DFT results

[r2SCAN meta-GGA] Ti4Pd3Cu4 in Immm: bulk modulus = 160 GPa
[r2SCAN meta-GGA] CsUNpO6 in Imma: volume = 19.3 Å³/atom
[HSE06 hybrid DFT] CdI3 in C2 (remark: doubtful: it relaxed to a cell whose proportions differ from the given one's by over 8%): calculated band gap = 3.00 eV
[r2SCAN with HSE06 band edges] Cs2UO2(P2O7) in Pmmn, C at the O position, Wyckoff site 2b, x = 0.25, y = 0.75, z = 0.09 (remark: further charges may be stable): unpaired electrons (charge +2) = 0.00, unpaired electrons (charge +1) = 1, unpaired electrons (charge 0) = 2